According to HSE06, monoclinic strontium orthogermanate in P21/m has a calculated widest gap near the Fermi level of 5.356 eV and a calculated gap between filled and empty levels of 5.356 eV.
According to r2SCAN+rVV10, monoclinic ZrGe2F8 in C2/m has a volume of 15 Å³/atom.
At the HSE06+SOC level, electrons in Cd2Sn2SbP3 in C2 shows a Seebeck coefficient at 600 K (doping 1e+18 per cm³) of -260 μV/K and a Seebeck coefficient at 600 K (doping 1e+19 per cm³) of -106 μV/K.
According to r2SCAN+U, orthorhombic cobalt tetraborate in Cmcm has an elastic constant (C44) of 144 GPa, an elastic constant (C55) of 140 GPa and an elastic constant (C66) of 115 GPa.